| Crystal | Space group | Theory | Minimum optical phonon frequency ω_min at the Γ point (imaginary modes negative) [1/cm] |
|---|---|---|---|
| TiNb2Ge2 | P4/mbm | GGA-PBEsol | 107.4 |